GeRu3Ti2 (Cmmm); DFT-r2SCAN; C11 386 GPa; C12 185 GPa; C13 143 GPa; C22 394 GPa; C23 141 GPa; C33 427 GPa
NbO24P6V3 (P1); r²SCAN+U; C24 5.5 GPa; C25 -5.4 GPa; C26 2.1 GPa; C34 -0.2 GPa; C35 -5.5 GPa; C36 2.6 GPa
Y2PdZn (P4/mmm); DFT-r2SCAN; C11 124 GPa; C12 55.7 GPa; C13 58.9 GPa; C33 126 GPa; C44 39.5 GPa; C66 31.0 GPa
C5H13KN2O9P2 (P-1); r²SCAN+rVV10; C24 4.4 GPa; C25 -0.4 GPa; C26 2.8 GPa; C34 -11.5 GPa; C35 -3.1 GPa; C36 -2.6 GPa
RhSi3P2 (P1); DFT-r2SCAN; C24 -37.5 GPa; C25 -22.5 GPa; C26 14.3 GPa; C34 10.2 GPa; C35 12.1 GPa; C36 -9.7 GPa
Cu3Mn2Pt4 (C2/m); DFT-r2SCAN; C11 286 GPa; C12 158 GPa; C13 126 GPa; C22 251 GPa; C23 161 GPa; C33 274 GPa
CrSiF6·4H2O (P21/c); r²SCAN+U+rVV10; C11 35.4 GPa; C12 16.1 GPa; C13 29.9 GPa; C22 78.0 GPa; C23 16.2 GPa; C33 47.8 GPa
C2H4LiNaO5 (P-1); r²SCAN+rVV10; C11 29.8 GPa; C12 17.0 GPa; C13 18.4 GPa; C22 52.1 GPa; C23 26.7 GPa; C33 50.0 GPa